With PET-MAD-S 1.6 (machine-learned potential), we obtain for Hf3Ti2In3 (Immm) a unit cell volume (Z = 2) of 326.5 Å³.

Calculations on tetragonal Ag₃BiTe₄ (I-42m) with LDA yield a unit cell volume (16 atoms) of 501.7 Å³.

Calculations on Li3CeBi2 (P-3m1) with HSE06 yield a unit cell volume of 143.3 Å³ and a number of atoms in the cell of 6.

With r²SCAN, we obtain for tetragonal BaSr₄Ca (P4/mmm) a unit cell volume of 331.3 Å³ and a number of formula units Z of 1.

With PET-MAD-S 1.6 (machine-learned potential), we obtain for NaBa3N (P63/mmc) a unit cell volume of 423.4 Å³ and a number of formula units Z of 2.

Calculations on orthorhombic Zr₂N (Pnnm) with MS0 yield a unit cell volume (Z = 2) of 96.52 Å³.

With LDA, we obtain for NiAs-type SnCu (P63/mmc) a unit cell volume of 70.65 Å³, a number of atoms in the cell of 4 and a volume per atom of 17.66 Å³.

With r2SCAN+rVV10, we obtain for orthorhombic KLiTe (Pnma) a unit cell volume (12 atoms) of 341.9 Å³ and a volume per atom of 28.49 Å³.